Calculations on In4Se5S (space group C2/m) with r2SCAN+rVV10 yield a unit cell volume of 502.4 Å³, a number of formula units Z of 2 and a volume per atom of 25.12 Å³. With r2SCAN, we obtain for hexagonal La2O3 a unit cell volume of 82.05 Å³, a number of formula units Z of 1 and a volume per atom of 16.41 Å³.